With r2SCAN meta-GGA, we obtain for boron in an interstitial position (B_i) in monoclinic HgCd5O6 (C2/m) an excess volume of the cell with one added B atom over the pristine cell of 24.8 Å³ and a Δμ_tot of the cell upon incorporation of a single B atom of 0.00 Bohr magnetons.